Simulation summary

Within MACE-MPA-0 (machine-learned potential), hexagonal LuAl3C3 in #194 is found to have a cell volume V of 169.4 Å³ and a number of formula units Z of 2.
Within PET-OMat-S (machine-learned potential), monoclinic BaMgN4 in #5 is found to have a cell volume V of 190.0 Å³ and a number of atoms in the cell of 12.
Within rVV10, monoclinic AsSb3 in #8 is found to have a cell volume V of 249.4 Å³, a number of formula units Z of 2 and a volume per atom of 31.17 Å³.
Within MEAM (force field), Cu in Fm-3m is found to have a cell volume V (4 atoms) of 47.17 Å³.
Within MACE-MPA-0 (machine-learned potential), Cu2ZnGeTe4 in I-4 is found to have a cell volume V (16 atoms) of 453.7 Å³.
Within DFT (r2SCAN), In6P4SbAs in Cm is found to have a cell volume V (24 atoms) of 662.5 Å³ and a volume per atom of 27.60 Å³.
tetragonal PdAg3 in #139 was studied in EAM (force field), where its cell volume V (Z = 2) equals 130.7 Å³.
trigonal cadmium diarsenide (CdAs2) in #164 was studied in DFT (LDA), where its cell volume V (3 atoms) equals 62.46 Å³.
Hf3Ti2N5 in I4/mmm was studied in PET-OMAD-S (machine-learned potential), where its cell volume V equals 213.0 Å³ and its number of formula units Z equals 2.
Within r2SCAN+D4, rhombohedral dibismuth tritelluride (Bi2Te3) in #160 is found to have a cell volume V (hexagonal axes) of 536.1 Å³ and a number of formula units Z of 3.
LaIn3 in Pm-3m was studied in DFT (r2SCAN), where its cell volume V equals 108.3 Å³, its number of atoms in the cell equals 4 and its volume per atom equals 27.07 Å³.
Within SevenNet-l3i5 (machine-learned potential), Cu2RhAl3 in P4/mmm is found to have a cell volume V (Z = 1) of 80.71 Å³.
B2O3 in P212121 was studied in HSE06+D3, where its cell volume V (20 atoms) equals 229.2 Å³.
CuGa5O8 in F-43m was studied in DFT (r2SCAN), where its cell volume V (56 atoms) equals 577.4 Å³ and its volume per atom equals 10.31 Å³.
monoclinic CaPb2UO6 in #14 was studied in DFT (r2SCAN), where its cell volume V (Z = 2) equals 314.6 Å³.
Within DFT-PBEsol, triclinic ZnCdP8 in #2 is found to have a cell volume V of 189.3 Å³ and a number of formula units Z of 1.
cubic Zn3CdTe4 in #215 was studied in bond-order (force field), where its cell volume V equals 232.0 Å³, its number of formula units Z equals 1 and its volume per atom equals 29.00 Å³.
triclinic Ag4Cu3FeF12 in #2 was studied in PBE+U, where its cell volume V (20 atoms) equals 268.4 Å³ and its volume per atom equals 13.42 Å³.
B4P3As in P3m1 was studied in DFT (r2SCAN), where its cell volume V equals 97.16 Å³, its number of atoms in the cell equals 8 and its volume per atom equals 12.14 Å³.
Within OFR2, Sr2LaHfO6 in C2/m is found to have a cell volume V (20 atoms) of 308.1 Å³.
Within r2SCAN+rVV10, LiAgPdI6 in R-3 is found to have a cell volume V (hexagonal axes) of 1705 Å³, a number of formula units Z of 6 and a volume per atom of 31.57 Å³.
hexagonal Pd3Al in #194 was studied in EAM (force field), where its cell volume V (8 atoms) equals 122.3 Å³.
Within DFT (r2SCAN), tetragonal Hg2SiP2S in #119 is found to have a cell volume V of 272.0 Å³, a number of atoms in the cell of 12 and a volume per atom of 22.67 Å³.
trigonal BaPdAsO6 in #149 was studied in rMS-RPBEl, where its cell volume V (Z = 1) equals 134.0 Å³.